Ag2BeSe4Si in I-4; a photodiode's simulation (drift-diffusion, with HSE06's gap and carriers and r2SCAN's spectrum); bandwidth-efficiency product: 0.00 GHz